DFT results

Q: What does DFT-PBEsol give for Zr<sub>4</sub>C<sub>2</sub>O (space group C2/m)?
A: The min. optical phonon freq. at Γ (imag. as negative) is 177.6 cm-1.

Q: What does SevenNet-l3i5 (machine-learned potential) give for α-VIr (space group Cmmm) (-1% uniaxial strain along [100]) (remark: doubtful: it relaxed to a cell whose proportions differ from the given one's by over 8%)?
A: The min. optical phonon freq. at Γ (imag. as negative) is 35.89 cm-1.

Q: What does GFN1-xTB (tight binding) give for ZrS<sub>3</sub> (space group P2<sub>1</sub>/m) (+0.75% uniaxial strain along [100]) (remark: doubtful: it relaxed to a cell whose proportions differ from the given one's by over 8%)?
A: The min. optical phonon freq. at Γ (imag. as negative) is 78.43 cm-1.

Task: estimate the GFN1-xTB (tight binding) result for WMoS<sub>4</sub> (space group P-6m2) (-3% uniaxial strain along [11-20], other dimensions held) (remark: doubtful: it relaxed to a cell whose proportions differ from the given one's by over 8%).
Answer: min. optical phonon freq. at Γ (imag. as negative) 23.45 cm-1

Task: estimate the N12 result for In3Al2Sb2As3 (space group R3m).
Answer: min. optical phonon freq. at Γ (imag. as negative) 29.47 cm-1

Q: What does DFT-r2SCAN give for MgZr<sub>3</sub> (space group I4/mmm)?
A: The min. optical phonon freq. at Γ (imag. as negative) is 104.8 cm-1.

Q: What does DFT-HSE06 give for BaCu<sub>2</sub>Sb<sub>2</sub> (space group P4/nmm)?
A: The min. optical phonon freq. at Γ (imag. as negative) is 41.67 cm-1.

Task: estimate the EAM (force field) result for β1-Cu3Al (space group Fm-3m) (-0.75% uniaxial strain along [111]).
Answer: min. optical phonon freq. at Γ (imag. as negative) 220.1 cm-1

Q: What does rVV10 give for OsOI<sub>2</sub> (space group Immm)?
A: The min. optical phonon freq. at Γ (imag. as negative) is 59.32 cm-1.

Task: estimate the DFT-r2SCAN result for ZnCd<sub>2</sub>C<sub>3</sub>N<sub>6</sub> (space group C2/m) (+2% biaxial strain in the (010) plane, other dimensions held).
Answer: min. optical phonon freq. at Γ (imag. as negative) 78.87 cm-1, average high-frequency dielectric constant 4.246 and mean long-wavelength refractive index 2.061

Q: What does DFT-PBEsol give for Ba4MgTe5 (space group R-3m)?
A: The min. optical phonon freq. at Γ (imag. as negative) is 33.85 cm-1, the average high-frequency dielectric constant is 6.915, the mean long-wavelength refractive index is 2.630 and the birefringence n<sub>∥</sub> − n<sub>⊥</sub> relative to the optic axis is 0.003.

Task: estimate the vdW-DF2 result for Lu2RuAgC (space group P4/mmm).
Answer: min. optical phonon freq. at Γ (imag. as negative) 55.72 cm-1

Q: What does DFT-r2SCAN give for Cs<sub>2</sub>Na<sub>2</sub>SIBr (space group I4mm)?
A: The min. optical phonon freq. at Γ (imag. as negative) is 15.40 cm-1, the average high-frequency dielectric constant is 2.854, the mean long-wavelength refractive index is 1.689 and the birefringence n<sub>∥</sub> − n<sub>⊥</sub> relative to the optic axis is 0.043.

Task: estimate the DFT-PBEsol result for C40 NbSi2 (space group P6422).
Answer: min. optical phonon freq. at Γ (imag. as negative) 141.4 cm-1

Q: What does DFT-PBEsol give for CaPb<sub>2</sub>SnTe<sub>4</sub> (space group P4/mmm) (-1.2% biaxial strain in the (001) plane)?
A: The min. optical phonon freq. at Γ (imag. as negative) is 24.14 cm-1.

Task: estimate the WC result for hexagonal MgB<sub>2</sub>.
Answer: min. optical phonon freq. at Γ (imag. as negative) 357.0 cm-1